Calculated properties

Formula, Method, Remark, Result
P3̄m1 Ba₅Ta₄O₁₅ (0001) on P6₃/mmc MoS₂ (0001), r2SCAN+rVV10, -, work of separation 0.38 J/m²; shortest distance across 3.47 Å; interface dipole -0.72 eV
Pm3̄m HfRu (110) on P6₃/mmc MgMoN₂ (0001), r2SCAN+rVV10, this method failed a lab check: work of separation, work of separation 1.90 J/m²